DFT results

Formula; Case; Theory; Remark; Result
AlMgO glass (atomic ratio Al:Mg:O = 28.6:14.3:57.1); interstitial chlorine, averaged over sites, EF = E_VBM, relative to Cl₂ molecules; DFT-r2SCAN; "the same calculation in HSE06 failed its lab check; a learned potential made the glass"; "formation energy E^f[X^q] at q = +1 0.76 eV; formation energy E^f[X^q] at q = 0 1.24 eV; formation energy E^f[X^q] at q = -1 1.71 eV"
WO glass (atomic ratio W:O = 25:75); tungsten-site molybdenum, site average, Fermi energy at the valence-band edge, relative to body-centred cubic molybdenum and tungsten, both bcc; DFT-r2SCAN; "the same calculation in HSE06 failed its lab check; a learned potential made the glass"; "formation energy E^f[X^q] at q = +1 0.71 eV; formation energy E^f[X^q] at q = 0 0.79 eV; formation energy E^f[X^q] at q = -1 3.33 eV; formation energy E^f[X^q] at q = -2 6.09 eV"
amorphous HfO2; Zr on Hf's site, mean over sites, Fermi level at the valence band's top, against ω-Zr and hcp Hf; DFT-r2SCAN; "the same calculation in HSE06 failed its lab check; a learned potential made the glass"; "formation energy E^f[X^q] at q = +1 -0.10 eV; formation energy E^f[X^q] at q = 0 0.16 eV; formation energy E^f[X^q] at q = -1 4.30 eV"
amorphous La2O3; Zr on La's site, mean over sites, Fermi level at the valence band's top, against ω-Zr and double hcp La; DFT-r2SCAN; "the same calculation in HSE06 failed its lab check; a learned potential made the glass"; "formation energy E^f[X^q] at q = +1 -2.77 eV; formation energy E^f[X^q] at q = 0 0.67 eV; formation energy E^f[X^q] at q = -1 4.11 eV"
AlO glass (atomic ratio Al:O = 40:60); aluminum-site cerium, averaged over sites, Fermi level at the valence band maximum, both Ce and Al referenced to their fcc phases; DFT-r2SCAN; "the same calculation in HSE06 failed its lab check; a learned potential made the glass"; "formation energy E^f[X^q] at q = +1 -1.43 eV; formation energy E^f[X^q] at q = 0 0.59 eV; formation energy E^f[X^q] at q = -1 5.15 eV"
ScO glass (atomic ratio Sc:O = 40:60); interstitial chlorine, averaged over sites, EF = E_VBM, relative to Cl₂ molecules; DFT-HSE06; "this method failed its lab check; a learned potential made the glass"; "formation energy E^f[X^q] at q = +1 -0.22 eV; formation energy E^f[X^q] at q = 0 1.91 eV; formation energy E^f[X^q] at q = -1 3.09 eV"
AlHfO glass (atomic ratio Al:Hf:O = 25:12.5:62.5); hafnium-site vanadium, average over sites, Fermi level at the valence band maximum, μ_V from bcc V and μ_Hf from hcp Hf; DFT-r2SCAN; "the same calculation in HSE06 failed its lab check; a learned potential made the glass"; "formation energy E^f[X^q] at q = +1 2.36 eV; formation energy E^f[X^q] at q = 0 3.90 eV; formation energy E^f[X^q] at q = -1 6.24 eV; formation energy E^f[X^q] at q = -2 10.22 eV"
SiNO glass (atomic ratio Si:N:O = 40:40:20); silicon-site gallium, average over substitution sites, Fermi energy at Ev, relative to alpha-gallium and elemental silicon; DFT-r2SCAN; "the same calculation in HSE06 failed its lab check in oxides; a learned potential made the glass"; "formation energy E^f[X^q] at q = 0 3.34 eV; formation energy E^f[X^q] at q = -1 3.74 eV; formation energy E^f[X^q] at q = -2 7.38 eV"
amorphous InGaZnO4; S on O's site, mean over sites, Fermi level at the valence band's top, against orthorhombic S8 and O2 molecules; DFT-r2SCAN; "the same calculation in HSE06 failed its lab check; a learned potential made the glass; only 1 of 6 sites gave a value"; formation energy E^f[X^q] at q = -1 4.36 eV
AlSiO glass (atomic ratio Al:Si:O = 25:12.5:62.5); silicon-site chromium, averaged over sites, EF = E_VBM, chemical potentials from bcc Cr and elemental Si; DFT-r2SCAN; "the same calculation in HSE06 failed its lab check; a learned potential made the glass"; "formation energy E^f[X^q] at q = +2 3.13 eV; formation energy E^f[X^q] at q = +1 2.58 eV; formation energy E^f[X^q] at q = 0 3.25 eV; formation energy E^f[X^q] at q = -1 5.53 eV; formation energy E^f[X^q] at q = -2 9.75 eV"
LaAlO glass (atomic ratio La:Al:O = 20:20:60); interstitial fluorine, averaged over sites, EF = E_VBM, relative to F₂ molecules; DFT-HSE06; "this method failed its lab check; a learned potential made the glass; the carrier often lies away from the defect"; formation energy E^f[X^q] at q = 0 -2.08 eV
GeO glass (atomic ratio Ge:O = 33.3:66.7); germanium-site bismuth, site average, Fermi energy at the valence band edge, μ_Bi from rhombohedral Bi, μ_Ge from elemental Ge; DFT-r2SCAN; "the same calculation in HSE06 failed its lab check; a learned potential made the glass"; "formation energy E^f[X^q] at q = +1 2.08 eV; formation energy E^f[X^q] at q = 0 3.22 eV; formation energy E^f[X^q] at q = -1 4.92 eV; formation energy E^f[X^q] at q = -2 10.35 eV"
LaHfO glass (atomic ratio La:Hf:O = 18.2:18.2:63.6); hafnium-site silicon, site-averaged, EF at the VBM, chemical potentials referenced to elemental Si and hcp Hf; DFT-r2SCAN; "the same calculation in HSE06 failed its lab check; a learned potential made the glass"; "formation energy E^f[X^q] at q = +1 2.31 eV; formation energy E^f[X^q] at q = 0 2.36 eV; formation energy E^f[X^q] at q = -1 6.07 eV; formation energy E^f[X^q] at q = -2 9.83 eV"
SnO glass (atomic ratio Sn:O = 33.3:66.7); oxygen-site bromine, average over defect sites, Fermi energy at Ev, elemental references crystalline Br₂ and isolated O₂ molecules; DFT-r2SCAN; "the same calculation in HSE06 failed its lab check; a learned potential made the glass; only 3 of 6 sites gave a value"; formation energy E^f[X^q] at q = -1 6.24 eV
rock-salt RbBr; Schottky pair; RPA+ on r2SCAN's orbitals; -; energy of formation as dissociated, fully charged defects 2.31 eV